## LaNi2GaSn (P4/nmm)
r2SCAN meta-GGA results
states at Fermi level with spin-orbit coupling: 0.84 per eV per atom

## Pm-3m LaZn(110) on P-62m Pd2Ge(10-10)
r2SCAN+rVV10 results
work of separation: 2.87 J/m²
shortest distance across: 2.51 Å
contact potential: -1.57 eV

## TlMgVCl6 (C2/c)
HSE06 hybrid DFT results
computed least direct gap: 2.72 eV
computed band gap with spin-orbit coupling: 2.62 eV

## cubic Au1 In1 Ni1 (#216)
PET-OMat-S (machine-learned potential) results
lowest optical phonon at the zone centre (negative if imaginary): 108.8 cm⁻¹

## CaMnO2 (P21/m)
r2SCAN+U results
mean Bader basin volume (Ca): 11.0 Å³
mean Bader basin volume (Mn): 10.3 Å³
mean Bader basin volume (O): 13.9 Å³

## Cs2NaBiCl6 (Fm-3m), holes
HSE06 + spin-orbit coupling results
Seebeck coefficient at 900 K (doping 1e+18 per cm³): 773 μV/K
Seebeck coefficient at 900 K (doping 1e+19 per cm³): 575 μV/K
Seebeck coefficient at 900 K (doping 1e+20 per cm³): 376 μV/K
Seebeck coefficient at 900 K (doping 1e+21 per cm³): 169 μV/K

## tetragonal Ir1 Ti1 V2 (#131)
r2SCAN meta-GGA results
plasma frequency: 3.63 eV
rms Fermi velocity: 3.45 ×10⁵ m/s
resistivity times mean free path: 13.9 ×10⁻¹⁶ Ω m²
lowest plasma frequency: 3.42 eV
highest plasma frequency: 4.03 eV
resistivity times mean free path along best axis: 11.7 ×10⁻¹⁶ Ω m²

## tetragonal Al1 Bi1 Cr1 O6 (#102)
r2SCAN meta-GGA results
mean spins with what they induce (Cr): 2 μB

## WAl3 (P4/mmm)
DFT (PBEsol) results
lowest optical phonon at the zone centre (negative if imaginary): 87.87 cm⁻¹

## tetragonal Ba1 Ge2 Sn2 (#139)
r2SCAN meta-GGA results
interband ε2 (0.5 eV): 35
interband ε2 (0.75 eV): 38
interband ε2 (1 eV): 69
interband ε2 (1.25 eV): 38
interband ε2 (1.5 eV): 21
interband ε2 (2 eV): 25

## tetragonal La1 P2 Rh1 Ru1 (#119)
r2SCAN meta-GGA results
energy of formation: -1.19 eV per atom

## MnTa2O6 (P-31m)
r2SCAN+U results
energy above hull: 63 meV/atom
density: 7.82 g/cm³
formation energy with spin-orbit coupling: -2.936 eV/atom
measured: MnTa2O6 (columbite, Pbcn): density = 8.02 g/cm³ (X-ray density)

## Hf4CuSi4 contact on GaP(100)
r2SCAN with HSE06 band edges results
remark: this method failed its lab check
electron barrier: 0.98 eV
hole barrier: 1.25 eV

## YSi1−xCox (x = 0.5) (#63), randomly substituted solid solution
r2SCAN meta-GGA results
mixing energy: 26.8 meV/atom
interaction parameter: 0.215 eV per shared site
density: 5.10 g/cm³
volume above Vegard's law: 1.2 %

## monoclinic Bi4 Ca1 O9 (#13)
r2SCAN + spin-orbit coupling results
remark: The undoped crystal's own electrons and holes change the coefficient by 10 μV/K or more up to 10¹⁸ per cm³ at 900 K, and the second set's often at heavier doping and lower temperature too. Those values hang on the gap, and on giving electrons and holes the same relaxation time. r2SCAN usually makes a gap too narrow. HSE06 gives these bands a gap of 2.13 eV
undoped conductivity over relaxation time (best conducting, 900 K): 0.0026 ×10¹⁸ per Ω m s
undoped conductivity over relaxation time (second, 900 K): 0.0011 ×10¹⁸ per Ω m s
undoped conductivity over relaxation time (third, 900 K): 0.00098 ×10¹⁸ per Ω m s

## MoxW1−xS2 (x = 0.5)/BiTeI heterobilayer
r2SCAN+rVV10 results
binding energy: 13.6 meV/Å²
spacing: 3.52 Å
interface dipole: 0.0443 eV

## (112) tetragonal Al1 Fe2 Mn1 surface (#107), top layer Al1 Fe2 Mn1, then Al1 Fe2 Mn1
r2SCAN meta-GGA results
surface energy: 1.90 J/m²

## trigonal C2 N2 Ta1 W3 (#156)
PET-OMAD-S (machine-learned potential) results
shear modulus (Hill average): 218.2 GPa
Young's modulus (Hill average): 544.2 GPa
elastic constant C11: 577.0 GPa
elastic constant C12: 222.7 GPa
elastic constant C13: 229.1 GPa
elastic constant C33: 731.4 GPa

## Lu4SnN2S (P-6m2)
HSE06 hybrid DFT results
computed band gap: 0.00 eV

## NbBO4 (I41/amd), electrons
HSE06 + spin-orbit coupling results
Seebeck coefficient at 300 K (doping 1e+18 per cm³): -760 μV/K
Seebeck coefficient at 300 K (doping 1e+19 per cm³): -561 μV/K
Seebeck coefficient at 300 K (doping 1e+20 per cm³): -363 μV/K
Seebeck coefficient at 300 K (doping 1e+21 per cm³): -171 μV/K

## triclinic I7 In3 U1 (#1)
r2SCAN+U results
other spins edge below the valence band top: 0.01 eV
other spins edge above the conduction band bottom: 1.22 eV

## rhombohedral Al4 Fe1 Ir2 (#166)
r2SCAN meta-GGA results
field gradient Vzz (Fe): -6.94 ×10²¹ V/m²
field gradient's asymmetry (Fe): 0.00

## YbHgPb (P63/mmc)
r2SCAN meta-GGA results
interband ε2 (0.5 eV): 85
interband ε2 (0.75 eV): 54
interband ε2 (1 eV): 35
interband ε2 (1.25 eV): 28
interband ε2 (1.5 eV): 28
interband ε2 (2 eV): 17

## orthorhombic Ni1 Si3 Zr1 (#65)
PET-OMat-S (machine-learned potential) results
remark: without LO-TO splitting
top optical phonon: 503 cm⁻¹

## Sr2GeS4 (Ama2)
r2SCAN and r2SCAN+rVV10 results
highest polar longitudinal frequency: 410 cm-1

## tetragonal Ca3 Y5 (#123)
r2SCAN meta-GGA results
width of hyperbolic range: 0.00 eV
mean interband ε2 from 800 to 2500 nm: 37

## tetragonal Ir1 Ni1 Sn1 Ti1 (#119)
HISS results
volume: 15.0 Å³ per atom

## orthorhombic Cd1 Hg3 S2 Te2 (#38), neutral vacancy on the sulfur sublattice, 32-atom simulation cell
HSE06 hybrid DFT results
computed widest gap near the Fermi level: 0.961 eV
computed gap between filled and empty levels: 0.961 eV

## tetragonal Ru3 Ta1 (#139)
PBEsol + spin-orbit coupling results
phonon energy below which half of the resistivity at 77 K lies: 16 meV

## monoclinic At1 H4 Rb5 (#12)
r2SCAN+rVV10 results
distance to the next valence band: 0.06 eV

## Y2Ru3Ag (R-3m)
PET-OMat-S (machine-learned potential) results
bulk modulus: 137 GPa

## (113) tetragonal As1 Cu1 Ge1 Hf1 surface (#129)
r2SCAN meta-GGA results
work function: 4.61 eV